Task: estimate the r²SCAN shifted to the HSE06 gap result for Na6BrCl5 (space group C2/m).
Answer: absorption threshold for vertical transitions at α = 1 μm⁻¹ 6.20 eV, computed excess of the optical onset over the energy gap 0.03 eV, absorption threshold for vertical transitions at α = 10 μm⁻¹ 6.96 eV, direct contribution to the absorption coefficient at 589 nm 0.00 per μm and maximum theoretical PV efficiency for a 0.5-micrometer-thick absorber (direct absorption only) 0.0 %

Q: What does PET-OMat-S (machine-learned potential) give for ScCu2GaO4 (space group P-3m1)?
A: The Voigt–Reuss–Hill shear modulus is 42.96 GPa, the Young's modulus (Voigt–Reuss–Hill average) is 116.9 GPa, the elastic constant C11 is 195.6 GPa, the elastic constant C12 is 76.41 GPa, the elastic constant C13 is 96.80 GPa and the elastic constant C33 is 393.0 GPa.

Q: What does r2SCAN give for the 119Sn Mössbauer resonance in monoclinic Ag₂Au₆Sn (space group C2/m)?
A: The Sn isomer shift relative to CaSnO₃ or SnO₂ is 2.20 mm/s, the tin quadrupole splitting Δ is -0.21 mm/s, the EFG Vzz (Sn) is 2.44 ×10²¹ V/m² and the η of the EFG at Sn is 0.36.

Q: What does r2SCAN give for orthorhombic DyPtAl (space group Pnma)?
A: The real part of the relative permittivity at 633 nm is -3.2 and the imaginary dielectric function ε2(633 nm) is 15.

Task: estimate the r²SCAN shifted to the HSE06 gap result for Ag2MgPdF6 (space group C2/m).
Answer: absorption threshold for vertical transitions at α = 1 μm⁻¹ 3.29 eV, computed excess of the optical onset over the energy gap 0.07 eV, absorption threshold for vertical transitions at α = 10 μm⁻¹ 3.35 eV, direct contribution to the absorption coefficient at 589 nm 0.00 per μm and maximum theoretical PV efficiency for a 0.5-micrometer-thick absorber (direct absorption only) 2.2 %

Task: estimate the r2SCAN result for rhombohedral BaGa₂As₂O₇ (space group R32).
Answer: stiffness matrix element C11 124 GPa, stiffness matrix element C12 64.2 GPa, stiffness matrix element C13 38.9 GPa, stiffness matrix element C33 83.5 GPa, stiffness matrix element C44 11.5 GPa and stiffness matrix element C14 5.6 GPa

Q: What does r²SCAN+rVV10 shifted to the HSE06 gap give for monoclinic XeF₃ (space group P2₁/c)?
A: The refractive index at 589 nm for light polarized along b is 1.69, the principal refractive index at 589 nm (axis inclined 43° to c) is 1.77 and the refractive index n at 45° from [100] (λ = 589 nm) is 1.86.

Task: estimate the r2SCAN result for orthorhombic LaMg₂TaN₄ (space group Pmn2₁) (absolute temperature 300 K).
Answer: phonon frequency at 50% of cumulative κ_lat (grain size 100 nm) 71 cm-1 and phonon frequency at 90% of cumulative κ_lat (grain size 100 nm) 254 cm-1

Task: estimate the r²SCAN+rVV10 with HSE06 band edges result for Dy on Tl's site in TlDySe2 (space group R-3m) (in the growth that favours it most) (remark: further charges may be stable).
Answer: formation energy (EF = Eg/2) 1.64 eV

Task: estimate the r2SCAN result for cubic double perovskite Ba₂YRuO₆.
Answer: stiffness matrix element C11 298 GPa, stiffness matrix element C12 73.8 GPa and stiffness matrix element C44 68.4 GPa

Q: What does r²SCAN with HSE06 band edges give for interstitial H in La3Mo4O16F (space group P-1)?
A: The 0–0 transition energy for hole capture starting from charge state 0 is 3.83 eV, the lattice relaxation energy for hole capture by the 0 charge state is 1.45 eV, the mean phonon energy Eph for capture of a hole by the 0 charge state is 83 meV, the lower limit of the Huang-Rhys parameter for hole capture at q = 0 is 17.5, the classical nonradiative hole-trapping barrier (defect charge 0 before capture) is 0.97 eV and the luminescence band maximum for radiative capture of a hole by the defect with charge 0 is 2.37 eV.

Task: estimate the r2SCAN result for monoclinic CaIrZnAl (space group C2/m).
Answer: N_3d(EF) of Ca in states/(eV·Ca atom) 0.37, N_5d(EF) of Ir in states/(eV·Ir atom) 0.41, N_3d(EF) of Zn in states/(eV·Zn atom) 0.012 and N_3p(EF) of Al in states/(eV·Al atom) 0.59

Q: What does r2SCAN give for a neutral vacancy on the Ti sublattice in monoclinic Ti₅NbC₆ (space group C2/m) (2a site (0, 0, 0), Ti-rich conditions)?
A: The formation energy is 6.97 eV.

Q: What does r2SCAN give for monoclinic Ca₈Cr₃N₈ (space group C2/m)?
A: The stiffness matrix element C44 is 47.6 GPa, the stiffness matrix element C55 is 40.1 GPa, the stiffness matrix element C66 is 46.8 GPa, the stiffness matrix element C15 is 9.6 GPa, the stiffness matrix element C25 is -3.6 GPa and the stiffness matrix element C35 is 9.6 GPa.

Q: What does r2SCAN give for tetragonal TiPdCuAu (space group I-4m2)?
A: The magnetic moment at the Ti site is 0.46 μ_B and the magnetic moment at the Cu site is 0.04 μ_B.

Task: estimate the r²SCAN, from the optical spectrum result for Ba15O14 (space group Fmmm).
Answer: free-carrier plasma frequency ωp 1.92 eV

Q: What does r²SCAN + spin-orbit coupling give for electrons in C7H4N3OTl (space group P-1)?
A: The 900 K Seebeck coefficient when doped to 1e+18 carriers per cubic centimeter is -703 μV/K, the 900 K Seebeck coefficient when doped to 1e+19 carriers per cubic centimeter is -505 μV/K, the 900 K Seebeck coefficient when doped to 1e+20 carriers per cubic centimeter is -306 μV/K and the 900 K Seebeck coefficient when doped to 1e+21 carriers per cubic centimeter is -109 μV/K.

Q: What does r2SCAN give for orthorhombic Cu₆AgGa₆ (space group Immm)?
A: The distance between nearest copper atoms is 2.51 Å, the minimum copper–gallium bond distance d_min is 2.51 Å, the distance between nearest gallium atoms is 2.52 Å and the minimum silver–gallium bond distance d_min is 2.86 Å.

Q: What does SOGGA11 give for wurtzite BP (space group P6₃mc) (uniaxial [0001] strain of -3.6%, laterally clamped)?
A: The strain-induced change in total energy is 23.65 meV/atom and the uniaxial stress (tension positive) is -18.82 GPa.

Q: What does r2SCAN give for Cr3PdPt12 (space group P4/mmm)?
A: The N(EF) with SOC is 1.20 per eV per atom.

Task: estimate the LDA result for orthorhombic TaZr₃Ga₂ (space group Fmm2) (remark: doubtful: the average over energy may be far from the value at the Fermi level itself, and can even change the other way).
Answer: density of electronic states g(E) within roughly 0.2 eV on either side of the Fermi level 0.749 states/eV per atom

Q: What does r2SCAN give for monoclinic LiSnO(AsO₄) (space group C2/c)?
A: The me* (DOS) is 0.37 m₀, the effective density of states at the conduction band edge at 300 K is 5.7e+18 cm^-3, the energy of the next conduction band above the lowest one is 2.46 eV, the effective mass of a hole (m*h) is 4.1 m₀, the hole density-of-states effective mass is 7.8 m₀ and the NV (300 K) is 5.5e+20 cm^-3.

Task: estimate the r2SCAN result for α-quartz GeO₂ (space group P3₁21) ((0001)-plane biaxial strain: +1.5%).
Answer: computed minimum direct energy gap 4.254 eV
In experiments on unstrained GeO2 (hexagonal, quartz type, P3121), the band gap is 6.6 eV.

Task: estimate the r²SCAN+rVV10 with HSE06 band edges result for Sb on Sn's site in Mg2Sn2As3P (space group C2).
Answer: 0–0 transition energy for hole capture starting from charge state 0 1.21 eV, lattice relaxation energy for hole capture by the 0 charge state 0.21 eV, mean phonon energy Eph for capture of a hole by the 0 charge state 26 meV, lower limit of the Huang-Rhys parameter for hole capture at q = 0 8.1, classical nonradiative hole-trapping barrier (defect charge 0 before capture) 1.21 eV and luminescence band maximum for radiative capture of a hole by the defect with charge 0 1.00 eV